Calculated properties

Sr₃Ni₂Cu₄P₆ (#71) by r2SCAN+DMFT at 600 K with a fixed double counting → magnetic-ion PDOS normalized to the total DOS at the poorer DMFT gap edge (0 when the gap is absent or determined by a wide band) 0.00 %, electronic heat capacity coefficient by DMFT 14.0 mJ/(mol K²)